At the r²SCAN level, YNbGe [P4/nmm] shows an interband ε2 (0.5 eV) of 21, an interband ε2 (0.75 eV) of 14, an interband ε2 (1 eV) of 14, an interband ε2 (1.25 eV) of 16, an interband ε2 (1.5 eV) of 19 and an interband ε2 (2 eV) of 18.
According to r²SCAN+rVV10, TlSn$_{2}$Sb [P4/mmm] has a density of 8.41 g/cm³, an energy above competing phases of 185 meV/atom, a cohesive energy of 2.86 eV/atom and a states at Fermi level of 0.51 per eV per atom.
At the a dielectric-dependent hybrid with spin–orbit coupling level, β-In0.25Ga1.75O3/β-Al1.25Ga0.75O3 on β-Ga2O3(010) shows an electron barrier from the first layer into the second of 1.489 eV, a calculated first layer's gap of 4.846 eV and a calculated second layer's gap of 6.367 eV.
According to MACE-MPA-0 (machine-learned potential), IrCd$_{2}$ [Fm-3m] has a formation energy of 0.29 eV/atom.
At the r²SCAN level, Mn$_{4}$Fe [I4/m] shows a net magnetic moment of 1.30 μB/atom.
According to r²SCAN, the S-C pair (S$_{N}$–C$_{B}$) in c-BN (remark: C_B–S_N(0) can rearrange into a lower defect; C_B–S_N can rearrange into a lower defect) has a binding energy (positive if they attract) (C_B(-1) + S_N(+1) → C_B–S_N(0)) of 1.56 eV.
At the AM05 level, Ag3NbS4 [I-43m] shows a calculated smallest direct gap of 1.180 eV.
At the r²SCAN level, K2LiCoH6 [P-3m1] shows an energy above hull of 0.0 meV/atom, a cohesive energy of 2.58 eV/atom and a density of 1.97 g/cm³.
At the rVV10 level, Sb substituting for Te (Sb$_{Te}$) in Bi$_{2}$STeCl$_{2}$ [P3m1] (25% Sb substitution) (remark: doubtful: the moment doesn't fit the electron count, so bands are partly filled on this k-mesh) shows a net spin moment of the cell of 0.556 μB and a largest spin moment on one atom of 0.181 μB.
According to r²SCAN, Ba$_{3}$Ga$_{2}$Ge$_{2}$ [Immm] has a shear modulus of 24.0 GPa, a Young's modulus of 59.0 GPa, a Poisson ratio of 0.23, a density of 5.29 g/cm³, a hydrostatic bulk modulus of 36.4 GPa and a universal anisotropy index of 0.51.
At the r²SCAN level, Ti$_{5}$Sn$_{2}$C$_{3}$ [R-3m] shows a bulk modulus of 161 GPa.
According to a learned potential, a-Si$_{0.7}$Al$_{0.16}$La$_{0.14}$O$_{x}$N$_{y}$ (N/(N+O) = 0.4) has a density of 3.381 g/cm³, a number density of 77.394 atoms/nm³ and a mean coordination of the cations of 4.466.
At the r²SCAN level, Sr$_{2}$Ca$_{5}$Sn$_{3}$N$_{2}$ [Cmmm] shows an absorption of a small sphere in water (400 to 700 nm) of 12 μm²/μm³ and an absorption of a small sphere in water (700 to 1350 nm) of 3.3 μm²/μm³.
At the SCAN+rVV10 level, MnCo$_{2}$Sn [P4/mmm] shows a net magnetic moment of 1.32 μB/atom. Measurements on MnCo2Sn (Fm-3m) find a saturation moment per atom of 1.24 μB (low temperature compared to Tc, SQUID magnetometry).
According to LAK, AlSiO$_{3}$ [P-31m] has a volume of 10.8 Å³/atom.
According to HSE, a (010) slab of LaAu$_{3}$Ge [Cm] (film 13.0 angstroms in thickness) has a calculated band gap of 0.00 eV.
According to r²SCAN, MoRhPd2 [P4mm] has a bulk modulus of 219 GPa.
At the r²SCAN level, the dilute limit of Al doping in Ba$_{2}$Mn$_{3}$Sb$_{2}$O$_{2}$ [I4/mmm] (remark: it replaces Mn; with a chemical potential of -0.07 eV for the replaced atom) shows a heat of solution from its element of -1.11 eV.
At the r²SCAN level, Y6NiCu2 [Immm] shows a mean Bader charge (Y) of 1.03 e, a mean Bader charge (Ni) of -2.60 e and a mean Bader charge (Cu) of -1.79 e.
At the HSE level, SrAu$_{5}$ [F-43m] shows a lowest optical phonon at the zone centre (negative if imaginary) of 36.30 cm⁻¹.
At the r²SCAN level, a (101) slab of EuPd$_{2}$Si$_{2}$ [I4/mmm] (terminated by half a plane of Eu over Pd) shows a tensile surface stress averaged over directions of 1.0 N/m.
According to GW (G₀W₀@r²SCAN), MgCdTe$_{2}$ [P-4m2] has a calculated band gap of 2.85 eV.
At the r²SCAN level, LaRhAl$_{4}$ [Cmcm] shows a plasma frequency of 4.29 eV, a rms Fermi velocity of 6.43 ×10⁵ m/s, a resistivity times mean free path of 18.3 ×10⁻¹⁶ Ω m², a lowest plasma frequency of 2.63 eV, a highest plasma frequency of 5.40 eV and a resistivity times mean free path along best axis of 11.2 ×10⁻¹⁶ Ω m².
At the r²SCAN+rVV10 level, TlInS$_{2}$ [C2/c] shows a mean electron effective mass of 0.28 m_e.
According to SCAN+rVV10, InSH [Pm] (uniaxial [001] strain of -1%) has a hole mass (harmonic mean over directions) of 2.441 m_e.
According to r²SCAN, half-Heusler MgCuSn has a highest phonon energy of 30 meV.
At the r²SCAN+rVV10 level, CsSrLaBr$_{6}$ [P-31c] shows a calculated band gap of 4.61 eV.
At the r²SCAN level, Ba3P4O13 [P-1] shows an elastic constant (C44) of 16.6 GPa, an elastic constant (C55) of 23.3 GPa, an elastic constant (C66) of 28.1 GPa, an elastic constant (C14) of -2.7 GPa, an elastic constant (C15) of -1.0 GPa and an elastic constant (C16) of 0.2 GPa.
At the r²SCAN+rVV10 with HSE06 band edges level, the tantalum nitride (10-11) (P-62m)/Ba$_{3}$GeO(010) interface (remark: this method failed a lab check: a barrier's change between two metals on one substrate) shows an electron barrier of 0.65 eV and a hole barrier of -0.07 eV.
At the rev-vdW-DF2 level, PtTeCl$_{2}$ [P-1] (remark: doubtful) shows a hole mass (harmonic mean over directions) of 0.842 m_e, a shear modulus (Hill average) of 13.18 GPa, a Young's modulus (Hill average) of 35.67 GPa and a Poisson's ratio (Hill average) of 0.353.
According to r²SCAN+rVV10 shifted to the HSE06 gap, CsNa$_{2}$CuS$_{2}$ [I4/mmm] has a refractive index at long wavelengths of 1.89, an electronic permittivity of 3.59, a refractive index at 589 nm of 1.96, a birefringence at long wavelengths of 0.130, a birefringence at 589 nm of 0.149 and a Abbe number of 18.
At the r²SCAN level, Hf5Rh4Zn [P4/mmm] shows a mean Bader charge (Hf) of 1.52 e, a mean Bader charge (Rh) of -1.64 e and a mean Bader charge (Zn) of -1.04 e.